Calculated properties

## InTe (indium(II) telluride) (space group Fm-3m), spin-orbit: if heavy
the Boltzmann equation for a metal (r2SCAN, scaled by Ziman's formula, with PBEsol's spin-orbit correction) results
resistivity due to phonon scattering at 77 K, calculated with Ziman's formula: 5.45 micro-ohm cm